| Compound | Space group | Functional | Result |
|---|---|---|---|
| tin carbide | R3m | r2SCAN+SOC | cell volume V (hexagonal axes) 2697 Å³; number of atoms in the cell 168 |
| Hf2ZrSeS5 | Cm | PET-MAD-S 1.6 (machine-learned potential) | cell volume V 417.9 Å³; number of atoms in the cell 18 |
| Ca2LaInSe2S2 | P2/m | r2SCAN0 | cell volume V 216.5 Å³; number of atoms in the cell 8 |
| V3AlC2 | P63/mmc | DFT (PBEsol) | cell volume V 128.5 Å³; number of atoms in the cell 12 |
| Ge2BiSbSe5 | Cm | SevenNet-0 (machine-learned potential) | cell volume V 507.7 Å³; number of atoms in the cell 18 |
| Fe2CoGaN | P4/mmm | r2SCAN meta-GGA | cell volume V 53.80 Å³; number of formula units Z 1; volume per atom 10.76 Å³ |
| Cd2MgS3 | I-4m2 | PET-MAD-S 1.6 (machine-learned potential) | cell volume V (12 atoms) 293.1 Å³ |
| Fe8PtNi3 | P-3m1 | EAM (force field) | cell volume V (12 atoms) 140.1 Å³ |
| LiFe5As4 | C2/m | r2SCAN meta-GGA | cell volume V (Z = 2) 283.2 Å³ |
| Zr2CO | R-3m | DFT (PBE) | cell volume V (hexagonal axes, Z = 3) 152.8 Å³ |
| NbPbSi2Ge4 | Pm | DFT (PBE) | cell volume V (16 atoms) 356.0 Å³ |
| GdAu2Ge2 | I4/mmm | PET-OMat-S (machine-learned potential) | cell volume V 207.4 Å³; number of atoms in the cell 10 |
| SnGeSSe3 | P3m1 | BEEF-vdW | cell volume V 160.7 Å³; number of formula units Z 1; volume per atom 26.78 Å³ |
| La2PbSnO6 | I4/m | DFT (PBE) | cell volume V (20 atoms) 318.8 Å³ |
| La5Ni2PtGa2Si3BrF | P-3m1 | r2SCAN+rVV10 | cell volume V 672.9 Å³; number of atoms in the cell 30 |
| Ti2Mo5 | R-3m | r2SCAN meta-GGA | cell volume V (hexagonal axes) 328.0 Å³; number of formula units Z 3 |
| Pd6FeAl2 | Fmmm | DFT (PBEsol) | cell volume V (36 atoms) 505.7 Å³ |
| TiNb5C5 | Cm | DFT (PBEsol) | cell volume V (Z = 2) 258.9 Å³ |
| NaU2N3 | P6_3/mmc | r2SCAN meta-GGA | cell volume V 181.9 Å³; number of atoms in the cell 12 |
| Ti2Mn2VNiAl2 | P-4m2 | MACE-MPA-0 (machine-learned potential) | cell volume V (Z = 1) 106.6 Å³; volume per atom 13.33 Å³ |
| LaFeSi2 | C2/m | MS0 | cell volume V 143.1 Å³; number of formula units Z 2; volume per atom 17.89 Å³ |
| Ag2Pd3 | Fmmm | r2SCAN meta-GGA | cell volume V (20 atoms) 316.6 Å³ |
| Si4NbC3N2 | R-3m | r2SCAN meta-GGA | cell volume V (hexagonal axes, 30 atoms) 270.3 Å³ |
| scandium aluminate | P2_1/m | MACE-MPA-0 (machine-learned potential) | cell volume V (Z = 2) 121.9 Å³ |